Computed values

Compound	Symmetry	Case	Method	Remark	Electron band mass [m_0]	measured
MgHgSeTe	P3m1	-	HSE06 hybrid DFT	-	0.08	-
C3H3O2N4I	P-1	-	r2SCAN+rVV10	-	5.80	-
KTlSeO4	Cmcm	-	r2SCAN meta-GGA	-	1.10	-
MgCd2ZnTe4	Pmm2	-	HSE12	-	0.13	-
Pb5HgS3Te3	P3m1	-	TM	doubtful	0.33	-
K2CaHgCl6	R3	-	r2SCAN+rVV10	-	0.80	-
K2Ni2CoO6	C2/m	-	r2SCAN+U	-	6.40	-
CaSbF5	P21/c	-	r2SCAN meta-GGA	-	0.95	-
9R-ZnS	R3m	-	HISS	-	0.21	ZnS (phase not stated): electron mass 0.28 m_e (at Γ)
Al8P7As	Fmm2	-	r2SCAN+D3(BJ)	-	0.32	-
C24H42As2Br2Pd	P-1	-	r2SCAN+rVV10	-	2.50	-
C2H7N3O2	P-1	at 2 GPa	HSE06+D3(BJ)	-	2.80	-